Computed values

Crystal, Space group, Method, Allen-Dynes logarithmic average frequency ωln calculated with the r2SCAN functional [meV], "λL (clean limit, r2SCAN) [nm]", Clean-limit coherence length (r2SCAN) [nm], Fermi-surface variation of the superconducting energy gap Δ calculated with r2SCAN [%], λ⟨ω²⟩ (r2SCAN) [meV²]
SrGaSn, P3m1, r2SCAN, 7.1, 76, 94, 57, 75